Computed values

Q: What does HSE give for ordered La₂Ti₂Si₀.₅Ge₀.₅O₉ (Cm, No. 8)?
A: The calculated bandgap is 4.4 eV.

Q: What does HISS+SOC give for the lanthanum yttrium tantalum oxide La₃Y₂Ta₂O₁₂ (Cm, No. 8) (remark: doubtful: a missing or small moment may come from starting with too little spin, or none)?
A: The calculated bandgap is 0.0 eV.

Q: What does LDA give for ordered Ge₀.₈₇₅Si₀.₁₂₅ (Cm, No. 8)?
A: The calculated bandgap is 0.2 eV.

Q: What does WC give for ordered ZrAl₀.₅In₀.₅ (Pmmm, No. 47)?
A: The calculated bandgap is 0.0 eV.

Q: What does MS2 give for ordered Mg₀.₈Zn₀.₂O (Immm, No. 71)?
A: The calculated bandgap is 3.5 eV.

Task: estimate the HSE result for the protactinium zirconium iodide PaZrI₄ (Cm, No. 8).
Answer: calculated bandgap 0.9 eV

Task: estimate the SCAN+rVV10 result for AuClCs₄I₂ (P1̄, No. 2).
Answer: calculated bandgap 3.8 eV

Q: What does r2SCAN+rVV10 give for C₁₄H₁₄ClNO₄ (Cc, No. 9)?
A: The calculated bandgap is 3.5 eV.

Task: estimate the HSE result for the sodium yttrium fluoride Na₃YF₈ (Immm, No. 71).
Answer: calculated bandgap 0.0 eV

Q: What does HSE give for AlCl₄LiO₆S₃ (Pnma, No. 62)?
A: The calculated bandgap is 4.1 eV.

Task: estimate the HSE result for AlB₃GaN₅ (R3m, No. 160).
Answer: calculated bandgap 3.7 eV

Q: What does HSE give for the lutetium gallium oxide LuGaO₃ (P6₃cm, No. 185)?
A: The calculated bandgap is 4.7 eV.

Q: What does GGA-PBEsol give for MnAl2Ga (P63/mmc) (spins up-up-down-down)?
A: The calculated bandgap is 0.0 eV.

Q: What does HSE give for rubidium tetrafluoroberyllate (Pnma, No. 62)?
A: The calculated bandgap is 9.2 eV.

Q: What does HSE give for C₂₈H₂₆N₄O₁₀S₂ (P1̄, No. 2)?
A: The calculated bandgap is 2.6 eV.

Q: What does HSE give for the rubidium strontium tin telluride Rb₂SrSnTe₄ (I4̄2m, No. 121)?
A: The calculated bandgap is 2.0 eV.